Computed values

Task: estimate the r²SCAN result for the (103) Ti2ZrScAs2 surface in I4mm (terminated by Ti over As and Sc).
Answer: electron work function 3.68 eV